Computed values

| Compound | Space group | Functional | Remark | Result |
|---|---|---|---|---|
| Ta3Au | Cmmm | MS-B86bl | - | volume of the conventional unit cell 139.4 Å³; number of formula units Z 2 |
| trigonal InAl2NAs2 | P3m1, #156 | PET-OMat-S (machine-learned potential) | - | unit cell volume 124.4 Å³; number of formula units Z 1 |
| VW2CN2 | C2 | PET-OMAD-S (machine-learned potential) | - | unit cell volume 115.4 Å³; number of formula units Z 2 |
| triclinic Na2CdZn3AlGaTe8 | P1, #1 | LDA | - | unit cell volume 490.4 Å³; number of formula units Z 1 |
| orthorhombic gallium aluminum sulfide (Ga2Al4S9) | Cmc21, #36 | r²SCAN | - | conventional cell volume (Z = 4) 1698 Å³ |
| BaCaRuAlO6 | F-43m | PBEsol | not the ground state | volume of the conventional unit cell 458.4 Å³; number of formula units Z 4 |
| tetragonal TbVO4 (terbium vanadate) | I41/amd, #141 | PBE0 | - | cell volume V 321.6 Å³; number of formula units Z 4; volume per atom 13.40 Å³ |
| orthorhombic Na2Se2S | Cmc21, #36 | vdW-DF-cx | - | unit cell volume 469.3 Å³; number of formula units Z 4 |
| trigonal hafnium zirconium vanadium telluride (HfZrVTe6) | P3m1, #156 | PBE+D3(BJ) | - | unit cell volume (Z = 1) 239.7 Å³; volume per atom 26.63 Å³ |
| cubic ruthenium tin antimonide (Ru3Sn4Sb3) | Im-3m, #229 | r2SCAN+rVV10 | - | volume of the conventional unit cell (Z = 4) 820.0 Å³ |
| monoclinic Zr2SnSe5Te | Cm, #8 | rVV10 | - | unit cell volume 502.3 Å³; number of atoms in the cell 18 |
| Pt | Fm-3m | r²SCAN | - | unit cell volume 61.33 Å³; number of atoms in the cell 4; volume per atom 15.33 Å³ |
| rhombohedral ordered Si0.5Ge0.5 | R-3m, #166 | r²SCAN | - | cell volume V (hexagonal axes) 257.0 Å³; number of atoms in the cell 12; volume per atom 21.42 Å³ |
| Ga3AlP3As | Amm2 | HSE06 | - | cell volume V (16 atoms) 336.6 Å³ |
| rhombohedral zirconium titanium tungsten nitride (Zr2Ti2W3N7) | R3m, #160 | PBEsol | - | volume of the conventional unit cell (hexagonal axes, 42 atoms) 431.2 Å³ |
| Zn2TeS | P-4m2 | PET-OMAD-S (machine-learned potential) | - | unit-cell volume 93.49 Å³; number of formula units Z 1; volume per atom 23.37 Å³ |
| tetragonal In-Al compound InAl2 | I4/mmm, #139 | PET-OMat-S (machine-learned potential) | - | volume of the unit cell 121.5 Å³; number of formula units Z 2; volume per atom 20.26 Å³ |
| orthorhombic BAl2P2As | Imm2, #44 | CHGNet 0.3.0 (machine-learned potential) | - | unit cell volume (Z = 2) 220.6 Å³; volume per atom 18.38 Å³ |
| tetragonal Ba4Ga6Al8SiGe | I-42m, #121 | PBEsol | - | volume of the conventional unit cell 878.6 Å³; number of formula units Z 2 |
| rhombohedral Sc-Zn-In compound Sc2Zn15In2 | R-3m, #166 | r²SCAN | - | unit cell volume (hexagonal axes, 57 atoms) 906.3 Å³ |
| Zn6SeTe5 | P3m1 | LDA | - | cell volume V 317.1 Å³; number of formula units Z 1 |
| tetragonal Mg-Zr-Sn compound Mg2ZrSn | P4/nmm, #129 | r2SCAN+rVV10 | - | volume of the unit cell 175.4 Å³; number of formula units Z 2 |
| LaMgNi2Ga2 | P-3m1 | PBEsol | - | unit-cell volume 105.4 Å³; number of atoms in the cell 6 |
| hexagonal yttrium scandium gold silicide (Y3Sc3AuSi2) | P-62m, #189 | r²SCAN | - | conventional cell volume (9 atoms) 208.8 Å³ |
| monoclinic Mg-Ag-Au-Hg compound Mg2AgAu3Hg10 | Cm, #8 | r²SCAN | - | unit-cell volume (32 atoms) 736.0 Å³ |
| orthorhombic RbFeCl4 (rubidium tetrachloroferrate(III)) | Amm2, #38 | r2SCAN+U+rVV10 | - | unit-cell volume 339.8 Å³; number of atoms in the cell 12 |
| rhombohedral silver tin telluride (Ag3SnTe3) | R-3, #148 | HSEsol | - | cell volume (hexagonal axes, 42 atoms) 1108 Å³ |
| rhombohedral titanium selenide (Ti2Se3) | R-3c, #167 | HSE06 | - | volume of the conventional unit cell (hexagonal axes) 626.3 Å³; number of formula units Z 6 |
| orthorhombic ScTiSbO6 | Pnc2, #30 | r2SCAN+rVV10 | - | unit-cell volume (36 atoms) 397.4 Å³; volume per atom 11.04 Å³ |
| monoclinic lithium titanium oxide (Li2Ti8O17) | C2/m, #12 | r2SCAN+rVV10 | - | conventional cell volume 686.9 Å³; number of formula units Z 2 |
| triclinic BaMo(PO4)2 | P-1, #2 | r2SCAN+U | - | volume of the conventional unit cell 170.5 Å³; number of atoms in the cell 12 |
| tetragonal yttrium tantalum germanide (YTaGe) | P4/nmm, #129 | PBEsol | - | volume of the unit cell 123.0 Å³; number of formula units Z 2; volume per atom 20.51 Å³ |